BaIr₂P₂ (I4/mmm, No. 139) was studied in r2SCAN, where its unit cell volume (10 atoms) equals 199.9 Å³.
Within GFN1-xTB (tight binding), Ga4P3As (Amm2) is found to have a unit cell volume (16 atoms) of 365.3 Å³.
Within PET-MAD-S 1.6 (machine-learned potential), Pb₅SnSe₄Te₂ (Pm, No. 6) is found to have a unit cell volume of 375.3 Å³, a number of formula units Z of 1 and a volume per atom of 31.28 Å³.
MgScZr2 (Pmm2) was studied in PBEsol, where its unit cell volume (4 atoms) equals 89.69 Å³.
Within r2SCAN, CsNbCl₆ (R3̄m, No. 166) is found to have a unit cell volume (hexagonal axes, Z = 3) of 783.3 Å³ and a volume per atom of 32.64 Å³.
AuCuPdSn (P3m1, No. 156) was studied in PBEsol, where its unit cell volume (4 atoms) equals 72.95 Å³.
Al₂PAs (Pmn2₁, No. 31) was studied in PBEsol, where its unit cell volume equals 172.8 Å³ and its number of atoms in the cell equals 8.
Within LDA, MgCd₂Se₃ (Cc, No. 9) is found to have a unit cell volume (24 atoms) of 639.7 Å³ and a volume per atom of 26.65 Å³.